Simulation summary

[r2SCAN meta-GGA] Ni₂Pd₄Cu (space group P1, #1): energy of formation = 0.00 eV/atom
[r2SCAN meta-GGA] Pt₆AgAu (space group P4/mmm, #123), -1.5% equibiaxial strain in (001): volume = 15.6 Å³/atom
[a dielectric-dependent hybrid+SOC] β-In0.5Al0.5GaO3/β-In0.5Al1.5O3 heterostructure on a (2̄01) β-In0.5Al1.5O3 substrate: electron barrier from the first layer into the second = 0.874 eV, calculated first layer's gap = 4.788 eV, calculated second layer's gap = 6.111 eV
[r2SCAN meta-GGA] K₉Eu₃Si₁₂O₃₂F₂ (space group P1̄, #2): hole mass (along a) = 32 m_e
[r2SCAN+U] CuIn₁₁W₁₂O₄₈ (space group Cm, #8) (remark: the magnetic order is undecided): net moment = 0.14 μB/atom
[r2SCAN meta-GGA] La₃Pd₇As₄ (space group C2/m, #12): absorption of a small sphere in water (400 to 700 nm) = 14 μm²/μm³, absorption of a small sphere in water (700 to 1350 nm) = 5.7 μm²/μm³
[r2SCAN shifted to the HSE06 gap] LiSrLaO₃ (space group Pnma, #62): onset of direct absorption at 1 per μm = 5.13 eV, calculated onset above band gap = 0.29 eV, onset of direct absorption at 10 per μm = 5.62 eV, direct absorption at 589 nm = 0.00 per μm, efficiency of an ideal solar cell 0.5 μm thick by direct absorption = 0.0 %
[r2SCAN meta-GGA] V₂Cr₄Ga₃C₃ (space group C2/c, #15): largest spin moment within a sphere = 1.47 μB, best other order less best altermagnet = -10 meV per magnetic atom
[r2SCAN meta-GGA] BaHfGeO₅ (space group C2/c, #15): calculated least direct gap = 4.24 eV, calculated band gap with spin-orbit coupling = 4.22 eV
[r2SCAN+rVV10] Sr₂Sb(101) (space group I4/mmm, #139), half a layer of Sr termination above Sr and Sb: work function = 2.41 eV
[r2SCAN meta-GGA] Ba2PdPaO6 (space group P4/mmm): field gradient Vzz (Ba) = 5.03 ×10²¹ V/m², field gradient's asymmetry (Ba) = 0.00, quadrupole coupling size (Ba) = 28.7 MHz, highest NQR line (Ba) = 14.3 MHz
[r2SCAN meta-GGA] AgGa₆Al₁₂ (space group R3̄, #148) (remark: metallic, and in good metals electrons carry most of the heat): bulk over shear modulus = 6.43, longitudinal sound speed = 4.49 km/s, transverse sound speed = 1.61 km/s, mean sound speed = 1.83 km/s, Debye temperature = 210 K, minimum lattice thermal conductivity = 0.64 W/(m K)